Computed values

With r2SCAN, we obtain for In6N2P3Sb (No. 6) a unit-cell volume (12 atoms) of 277.7 Å³.
With PBEsol, we obtain for MnCoGe (P-62m) a unit cell volume (Z = 3) of 112.2 Å³.
Calculations on lanthanum aluminum silicide (La2AlSi) (No. 26) with MACE-MPA-0 (machine-learned potential) yield a unit-cell volume of 216.4 Å³ and a number of formula units Z of 2.
Calculations on Al2AsCuTe2 (No. 119) with r2SCAN yield a volume of the conventional unit cell of 309.5 Å³ and a number of formula units Z of 2.
With PBEsol, we obtain for AlAsIn3Sb3 (No. 8) a unit cell volume of 502.5 Å³ and a number of formula units Z of 2.
Calculations on intermetallic Ca4SnBi4 (No. 64) with r2SCAN yield a cell volume V (Z = 4) of 1160 Å³ and a volume per atom of 32.21 Å³.
With PBEsol, we obtain for rock-salt NSc (No. 225) a unit-cell volume of 89.08 Å³ and a number of formula units Z of 4.
With r²SCAN+U, we obtain for Li4Ni3O16Sb2Sn3 (No. 8) a cell volume of 614.9 Å³ and a number of formula units Z of 2.
Calculations on magnesium oxide (MgO) with rigid-ion Morse (force field) yield a unit cell volume (Z = 4) of 76.24 Å³.
Calculations on calcium yttrium zinc germanide (CaY2Zn4Ge2) (No. 164) with r2SCAN yield a unit cell volume of 186.1 Å³, a number of formula units Z of 1 and a volume per atom of 20.68 Å³.
Calculations on CsK2Li3O12Se3 (No. 44) with HSE06 yield a unit-cell volume (42 atoms) of 787.7 Å³.
Calculations on AlB2-type HfB2 (P6/mmm) with WC yield a unit cell volume (Z = 1) of 29.42 Å³.